Calculated properties

- BiOF [Pnma]: G0W0 from r2SCAN (with r2SCAN's spin-orbit coupling added) computed least direct gap by G0W0 with spin-orbit coupling 4.54 eV, computed excess of the least direct gap over the band gap by G0W0 with spin-orbit coupling 0.05 eV
- Ru3OsAl8 [Immm]: PET-OMAD-S (machine-learned potential) bulk modulus 171 GPa